{"formula": "lanthanum monogermanide (LaGe)", "sg": "Cmcm", "xc": "r²SCAN", "unit cell volume (16 atoms) [Å³]": 431.2}
{"formula": "Hg2TeS", "sg": "Cm", "xc": "r²SCAN", "remark": "doubtful", "unit cell volume [Å³]": 733.9, "number of atoms in the cell": 24}
{"formula": "BaI4", "sg": "P21", "xc": "r²SCAN", "unit cell volume [Å³]": 462.5, "number of formula units Z": 2}
{"formula": "MnZnK2F6", "sg": "Fm-3m", "xc": "r2SCAN+U", "unit cell volume [Å³]": 558.8, "number of formula units Z": 4}
{"formula": "Co3Cu3O8", "sg": "P-4m2", "xc": "r2SCAN+U", "unit cell volume (28 atoms) [Å³]": 270.8}
{"formula": "GaAg2Sr", "sg": "R-3m", "xc": "GGA-PBE", "unit cell volume (hexagonal axes, Z = 3) [Å³]": 300.8}
{"formula": "PSN (Pb2ScNbO6)", "sg": "Amm2", "xc": "r²SCAN", "unit cell volume [Å³]": 279.3, "number of atoms in the cell": 20}
{"formula": "NiY6Br10", "sg": "P-1", "xc": "r2SCAN+rVV10", "unit cell volume (Z = 1) [Å³]": 513.8}
{"formula": "Ce4Li2N4Se3", "sg": "R-3m", "xc": "r2SCAN+rVV10", "unit cell volume (hexagonal axes, 39 atoms) [Å³]": 703.6}
{"formula": "Pb4CGe3", "sg": "P-4m2", "xc": "PET-OMat-S (machine-learned potential)", "unit cell volume [Å³]": 236.4, "number of atoms in the cell": 8}
{"formula": "YbKPo2", "sg": "P-3m1", "xc": "r2SCAN+rVV10", "unit cell volume [Å³]": 149.0, "number of atoms in the cell": 4}
{"formula": "caesium iodate (CsIO3)", "sg": "I-43m", "xc": "r2SCAN+rVV10", "unit cell volume (40 atoms) [Å³]": 788.8, "volume per atom [Å³]": 19.72}
{"formula": "Y3S4", "sg": "C2/m", "xc": "r²SCAN", "unit cell volume (14 atoms) [Å³]": 342.6}
{"formula": "Al4Y3LaO12", "sg": "Im-3m", "xc": "GGA-PBEsol", "unit cell volume [Å³]": 406.5, "number of formula units Z": 2, "volume per atom [Å³]": 10.16}
{"formula": "cubic zirconium oxide", "sg": "Fm-3m", "xc": "HSE06", "unit cell volume [Å³]": 130.3, "number of atoms in the cell": 12}
{"formula": "Zr3TiGe4O12", "sg": "Pm", "xc": "r2SCANh", "unit cell volume [Å³]": 274.4, "number of formula units Z": 1, "volume per atom [Å³]": 13.72}
{"formula": "CaPt3BeGe", "sg": "P-6m2", "xc": "r²SCAN", "unit cell volume (Z = 1) [Å³]": 99.66}
{"formula": "Hg2Cd2STe3", "sg": "P3m1", "xc": "PBE0-1/3+SOC", "unit cell volume [Å³]": 258.6, "number of formula units Z": 1}
{"formula": "BaTe4", "sg": "P21/c", "xc": "r²SCAN", "unit cell volume (Z = 4) [Å³]": 742.0}
{"formula": "simple cubic Bi", "sg": "Pm-3m", "xc": "PET-OMat-S (machine-learned potential)", "unit cell volume [Å³]": 35.29, "number of atoms in the cell": 1}
{"formula": "ScHBrI", "sg": "R3m", "xc": "HSE06+D3(BJ)", "unit cell volume (hexagonal axes, 12 atoms) [Å³]": 243.5}
{"formula": "NiLi2F5", "sg": "C2/m", "xc": "r2SCAN+U", "unit cell volume [Å³]": 167.4, "number of formula units Z": 2}
{"formula": "GaScBr6", "sg": "Fm-3m", "xc": "PET-MAD-S 1.6+D3(BJ) (machine-learned potential)", "unit cell volume (Z = 4) [Å³]": 1094}
{"formula": "Zr2Hf4Mg3", "sg": "P-1", "xc": "r2SCAN+SOC", "unit cell volume [Å³]": 205.4, "number of atoms in the cell": 9, "volume per atom [Å³]": 22.82}
{"formula": "Ni12Dy2As7", "sg": "P-6", "xc": "r²SCAN", "unit cell volume (21 atoms) [Å³]": 283.9}
{"formula": "Sb4Se4Br3Cl", "sg": "P3m1", "xc": "PET-OMat-S+D3(BJ) (machine-learned potential)", "unit cell volume [Å³]": 351.3, "number of atoms in the cell": 12}
{"formula": "ScSbSe2Te", "sg": "R3m", "xc": "SevenNet-l3i5+D3(BJ) (machine-learned potential)", "unit cell volume (hexagonal axes) [Å³]": 395.7, "number of formula units Z": 3}
{"formula": "elpasolite FeNaK2F6", "xc": "PBE+U", "unit cell volume [Å³]": 605.6, "number of formula units Z": 4}
{"formula": "Na3AgBr4", "sg": "Pm-3m", "xc": "r2SCAN+D3(BJ)", "unit cell volume (8 atoms) [Å³]": 199.5}
{"formula": "GaIn2Sb3", "sg": "P3m1", "xc": "RPBE", "unit cell volume (Z = 1) [Å³]": 216.2, "volume per atom [Å³]": 36.03}
{"formula": "BiZn2O2(AsO4)", "sg": "Pnma", "xc": "r2SCAN+rVV10", "unit cell volume (Z = 4) [Å³]": 513.2}
{"formula": "Zn2CdSSe2", "sg": "I-4m2", "xc": "PBEsol+D3", "unit cell volume (12 atoms) [Å³]": 275.5, "volume per atom [Å³]": 22.96}